{"formula": "Pb2AsAt", "sg": "R-3m", "xc": "r2SCAN+rVV10", "unit-cell volume (hexagonal axes, Z = 3) [Å³]": 400.4}
{"formula": "ordered Mg0.5Zn0.5O", "sg": "I41/amd", "xc": "HSE", "cell volume V (16 atoms) [Å³]": 152.4}
{"formula": "NbMgCaN3", "sg": "C2", "xc": "MS1", "unit cell volume [Å³]": 339.0, "number of atoms in the cell": 24}
{"formula": "UO2Cl2·H2O", "sg": "P21/m", "xc": "r2SCAN+rVV10", "unit cell volume [Å³]": 268.6, "number of atoms in the cell": 16}
{"formula": "SnCuSb2", "sg": "I-42d", "xc": "GGA-PBEsol", "unit cell volume (16 atoms) [Å³]": 464.2, "volume per atom [Å³]": 29.01}
{"formula": "SiPN3", "sg": "Pmn21", "xc": "r²SCAN", "volume of the unit cell (20 atoms) [Å³]": 222.8, "volume per atom [Å³]": 11.14}
{"formula": "Ag2HgBr4", "sg": "I-4", "xc": "GGA-PBEsol", "volume of the conventional unit cell [Å³]": 425.0, "number of atoms in the cell": 14}
{"formula": "PbGe7", "sg": "P-4m2", "xc": "optB86b-vdW", "conventional cell volume (Z = 1) [Å³]": 208.6}
{"formula": "HgCr2Se4", "sg": "Imma", "xc": "r²SCAN", "volume of the conventional unit cell [Å³]": 1271, "number of formula units Z": 8}
{"formula": "ordered W0.5Mo0.5O2", "sg": "P2/c", "xc": "MACE-MPA-0 (machine-learned potential)", "remark": "doubtful: it relaxed to a cell whose proportions differ from the given one's by over 8%", "unit-cell volume [Å³]": 149.3, "number of atoms in the cell": 12}
{"formula": "Pb2SSe", "sg": "R3m", "xc": "PET-OMat-S (machine-learned potential)", "remark": "doubtful: it relaxed to a cell whose proportions differ from the given one's by over 8%", "unit-cell volume (hexagonal axes) [Å³]": 448.6, "number of formula units Z": 3}
{"formula": "ordered V2Al0.5Ga0.5", "sg": "Cmmm", "xc": "r²SCAN", "unit cell volume (12 atoms) [Å³]": 166.5, "volume per atom [Å³]": 13.88}
{"formula": "Ir2NbTa", "sg": "P4/mmm", "xc": "MACE-MPA-0 (machine-learned potential)", "cell volume [Å³]": 64.78, "number of formula units Z": 1}
{"formula": "Pb3SSe2", "sg": "C2/m", "xc": "SevenNet-0 (machine-learned potential)", "cell volume V [Å³]": 348.9, "number of formula units Z": 2}
{"formula": "GaMg6LiO8", "sg": "P4/mmm", "xc": "MACE-MPA-0 (machine-learned potential)", "conventional cell volume [Å³]": 152.9, "number of formula units Z": 1}
{"formula": "ordered Fe3Ga0.5In0.5", "sg": "P4/mmm", "xc": "HSE12s", "remark": "doubtful: it relaxed to a cell whose proportions differ from the given one's by over 8%", "volume of the unit cell [Å³]": 114.9, "number of atoms in the cell": 8}
{"formula": "CdPb4STe4", "sg": "R-3m", "xc": "CHGNet 0.3.0 (machine-learned potential)", "unit cell volume (hexagonal axes) [Å³]": 967.5, "number of atoms in the cell": 30}
{"formula": "Ba6SiGeO10", "sg": "I-42m", "xc": "GGA-PBEsol", "unit-cell volume [Å³]": 607.6, "number of formula units Z": 2, "volume per atom [Å³]": 16.88}
{"formula": "InZr2C", "sg": "Cmcm", "xc": "r²SCAN", "unit cell volume (Z = 4) [Å³]": 287.2}
{"formula": "cubic potassium hexachlorostannate(IV)", "xc": "GGA-PBEsol", "conventional cell volume [Å³]": 983.8, "number of formula units Z": 4, "volume per atom [Å³]": 27.33}
{"formula": "double perovskite TaLa2NaO6", "xc": "GGA-PBEsol", "cell volume V [Å³]": 274.3, "number of formula units Z": 2}
{"formula": "BiLaBa2O6", "sg": "Fm-3m", "xc": "MACE-MPA-0+D3(BJ) (machine-learned potential)", "unit cell volume [Å³]": 697.5, "number of atoms in the cell": 40}
{"formula": "NbSi2P4H", "sg": "P63/mmc", "xc": "r2SCAN+rVV10", "conventional cell volume (16 atoms) [Å³]": 272.0, "volume per atom [Å³]": 17.00}
{"formula": "PSF3", "sg": "P-3m1", "xc": "r2SCAN+D4", "cell volume (10 atoms) [Å³]": 214.7}